cubic CsScBr$_{3}$ [Pm$\bar{3}$m, cubic] by PET-MAD-S 1.6 (machine-learned potential) => volume of the unit cell (5 atoms) 160.3 Å³
Y5InSe4 [I4/m] by PET-OMat-S (machine-learned potential) => volume of the unit cell (20 atoms) 507.9 Å³
GaSc6AlN8 [Pmm2] by MACE-MPA-0 (machine-learned potential) => volume of the unit cell (16 atoms) 174.5 Å³, volume per atom 10.90 Å³
cubic Pt$_{4}$AlGa$_{3}$ [Im$\bar{3}$m, cubic] by PET-OMat-S (machine-learned potential) => volume of the unit cell 243.2 Å³, number of formula units Z 2, volume per atom 15.20 Å³
cubic diruthenium phosphide (Ru$_{2}$P) [Fm$\bar{3}$m, cubic] by r²SCAN => volume of the unit cell 167.3 Å³, number of atoms in the cell 12
orthorhombic LiUSnS$_{4}$ [Imma, orthorhombic] by r2SCAN+rVV10 => volume of the unit cell 693.8 Å³, number of atoms in the cell 28
tetragonal Fe$_{2}$Pt$_{3}$Ni$_{3}$ [P4mm, tetragonal] by GGA-PBEsol => volume of the unit cell 100.6 Å³, number of formula units Z 1
rhombohedral NaHf$_{3}$P$_{4}$ [R$\bar{3}$m, rhombohedral] by r²SCAN => volume of the unit cell (hexagonal axes) 468.5 Å³, number of formula units Z 3